With r²SCAN, we obtain for trigonal Ba3Hf2O9Zr [P-3m1] an effective LO phonon energy ħω_LO of 68 meV. With r²SCAN+SOC, we obtain for rhombohedral BaCu3 [R-3m] (with the lattice vectors of BaPt3) a calculated bandgap energy of 0.0 eV. With r²SCAN+rVV10, we obtain for glassy Y–Si–Zr–O (18.2 at.% Y, 10.5 at.% Si, 7.6 at.% Zr and 63.6 at.% O) (remark: a learned potential made the glass) a harmonic c_V at 100 K of 0.201 kJ/(kg K), a harmonic c_V at 150 K of 0.308 kJ/(kg K), a harmonic c_V at 200 K of 0.390 kJ/(kg K), a harmonic c_V at 250 K of 0.452 kJ/(kg K), a harmonic c_V at 300 K of 0.498 kJ/(kg K) and a harmonic c_V at 400 K of 0.561 kJ/(kg K). With r²SCAN, we obtain for cubic Cr4CuHgS8 [F-43m] an abs. cross section per particle volume (small sphere in water, 400–700 nm) of 8.7 μm²/μm³ and an abs. cross section per particle volume (small sphere in water, 700–1350 nm) of 2.7 μm²/μm³. With r²SCAN+rVV10 with dielectric-dependent hybrid r²SCAN band edges, we obtain for the P-4m2 Ga2AsP (100) [zincblende (110)]/I-42d CuAlSe2 (110) heterojunction (remark: not checked against measurements) a ΔE_v (Ga2AsP relative to CuAlSe2) of 0.45 eV and a ΔE_c (Ga2AsP relative to CuAlSe2) of -0.27 eV. Calculations on triclinic O5V2 [P-1] (under uniaxial strain of -1% in the [100] direction) with rVV10 (remark: doubtful) yield a unit cell dimension a of 4.239 Å, a unit-cell parameter c of 6.733 Å, a mean nearest-neighbour distance of 1.686 Å and a shortest O–neighbor distance in the first coordination shell of 1.601 Å. With r²SCAN+U, we obtain for rhombohedral F12LiTl2V3 [R-3m] an effective mass of electrons of 7.70 m0. With r²SCAN, we obtain for a configurationally random alloy of Cu3VAsO8 [P-1] an average first-neighbour V–O interatomic distance of 1.72 Å and an average first-neighbour As–O interatomic distance of 1.70 Å. With r²SCAN, we obtain for Ba2PtAu6Bi [C2/m] a NN Pt–Au separation of 2.71 Å, a NN Au–Bi separation of 2.90 Å and a NN Ba–Au separation of 3.34 Å. With GGA-PBEsol, we obtain for ScFe2GeC [Cmcm] (remark: the magnetic order is undecided) a max. atomic moment of 0.53 Bohr magnetons, a spontaneous magnetization of 0.00 T, a Fermi-level spin polarization magnitude of 0.00 % and an energy by which FM order is favored over the best competing order of -3 meV per magnetic atom. Calculations on a Mg_Al center in chalcopyrite AlCuTe2 with HSE yield a trap level E_t − E_v (0/-1) of 0.06 eV and a trap depth E_c − E_t (0/-1) of 2.21 eV. With HSE, we obtain for the (La_Hf + Y_Hf) complex in monoclinic HfO2 (remark: the host may rearrange around La_Hf–Y_Hf(0)) a net spin magnetic moment m_s at defect charge 0 of 0 Bohr magnetons. With GGA-PBEsol, we obtain for SrTa2Sb2O11 [Cm] an effective mass of electrons of 0.49 m0. With r²SCAN+rVV10, we obtain for monoclinic Mn2S5Sc2 [Cm] a cell volume per atom of 21 Å³/atom. Calculations on tetragonal AuGa3Mg4 [P4/mmm] with r²SCAN (remark: metallic, and in good metals electrons carry most of the heat) yield a B/G of 3.24, a longitudinal elastic wave velocity (v_l) of 3.91 km s⁻¹, a transverse elastic wave velocity v_t of 1.83 km s⁻¹, a Debye velocity of 2.06 km s⁻¹, a Debye temp. of 233 K and a κ_ph,min of 0.61 W/(m K). With r²SCAN+rVV10, we obtain for monoclinic BiGePd [C2/m] a layer exfoliation energy of 43.8 meV/Å^2, an energy cost per atom of exfoliating a layer of 117 meV atom⁻¹, a N(E_F) of the monolayer of 0.23 per eV per atom, a monolayer WF of 3.91 eV and a geometric thickness of one layer (without vdW radii) of 5.79 Å. With r²SCAN+rVV10, we obtain for monoclinic C12H10N4O2 [C2/c] a cell volume per atom of 9 Å³/atom. With GGA-PBEsol, we obtain for rhombohedral Ag2InZn [R3m] a lowest zone-center optical phonon frequency (negative if imaginary) of 75.92 cm-1, a phonon-limited in-plane resistivity ρ_ab at 300 K of 8.002 μΩ cm, a c-axis ρ_e-ph at 300 K of 9.945 μΩ cm, a λ of 0.437 and an electron mean free path at 300 K of 12.08 nm. With r²SCAN, we obtain for Sr2Zn2Al [Immm] a plasma energy of 4.29 eV, an rms band velocity at the Fermi level of 5.74 ×10⁵ m/s, a product of electrical resistivity ρ and carrier mean free path λ of 16.9 ×10⁻¹⁶ Ω m², a lowest free-carrier plasma energy of 2.69 eV, a maximum plasma frequency of 5.32 eV and a ρλ product along the best axis of 10.6 ×10⁻¹⁶ Ω m². With r²SCAN+U, we obtain for orthorhombic CrO4W [Cmmm] a spin-wave bandwidth of 140 meV. Calculations on monoclinic In2S3Zr [P21/m] with r²SCAN+rVV10 yield an electric field gradient V_zz at Zr of 0.52 ×10²¹ V/m², a (V_xx − V_yy)/V_zz at the Zr site of 0.80, a magnitude of the Zr quadrupole coupling constant of 2.21 MHz and a highest pure quadrupole resonance frequency of zirconium of 0.604 MHz. Calculations on Sc3IrC4 [Immm] with r²SCAN yield a CIE L* of 70, a CIELAB red-green coordinate a* of -3, a CIELAB b* of -2 and a metric chroma C*_ab of 4. Calculations on monoclinic Cr2NbSe6 [C2/m] with r²SCAN+rVV10 yield a monolayer total magnetic moment of 5.39 μB per formula unit, a geometric thickness of one layer (without vdW radii) of 3.23 Å, a bulk interlayer spacing of 6.17 Å and a closest interlayer contact distance of 3.62 Å. With PET-OMat-S (machine-learned potential), we obtain for CaMgIn [P4/nmm] (at 1 GPa) (remark: without LO-TO splitting) a highest Γ-point phonon frequency of 233 cm-1. Calculations on Rb2CuNbTe4 [Pca21] with r²SCAN yield a net magnetic moment μ of 0.0 μ_B/atom. Calculations on Ca2Au7Zn [P-4m2] with r²SCAN yield a number of electrons in occupied 5d states per Au atom of 9.8, an Au 5d-band center vs. E_F (occupied states) of -4.54 eV, a number of electrons in occupied 3d states per Zn atom of 10 and a Zn 3d-band center vs. E_F (occupied states) of -7.53 eV. Calculations on trigonal Ge2Na2O7Pb2 [P-3] with r²SCAN+SOC yield a valence-band spin-splitting energy of 0.00 meV, an α (VB spin splitting) of 0.00 eV Å, a SOC-induced conduction-band spin splitting of 0.00 meV and a spin-splitting parameter α of the conduction band of 0.00 eV Å. Calculations on La3NiAlS7 [P63] with r²SCAN yield a single-crystal elastic constant C11 of 107 GPa, a single-crystal elastic constant C12 of 35.0 GPa, a single-crystal elastic constant C13 of 48.9 GPa, a single-crystal elastic constant C33 of 62.5 GPa and a single-crystal elastic constant C44 of 35.6 GPa. With r²SCAN, we obtain for orthorhombic Ge3PdY2 [Pmm2] an electric field gradient V_zz at Pd of 9.57 ×10²¹ V/m², a (V_xx − V_yy)/V_zz at the Pd site of 0.46, a magnitude of the Pd quadrupole coupling constant of 153 MHz and a highest pure quadrupole resonance frequency of palladium of 44.1 MHz. With r²SCAN, we obtain for monoclinic BaO7Si2Zr [C2] a shear modulus of 59.9 GPa, an elastic modulus of 156 GPa, a transverse contraction ratio of 0.30, a ρ of 4.44 g/cm^3, a bulk modulus (K) of 127 GPa and an elastic anisotropy index Aᵁ of 1.9. Calculations on triclinic LiMo2Na3O6 [P-1] with r²SCAN+U yield a formation enthalpy of -2.0 eV atom⁻¹. Calculations on monoclinic Sb3Se6Sn [P21/m] with r²SCAN+rVV10 yield a NN Sb–Se separation of 2.63 Å and a NN Sn–Se separation of 2.81 Å.